DFT results

At the TM level, CsAgC2 (P42/mmc, tetragonal) shows a cell volume V (8 atoms) of 229.7 Å³.
At the r2SCAN level, TmRu4B4 (I41/acd, tetragonal) shows a cell volume V (72 atoms) of 822.2 Å³.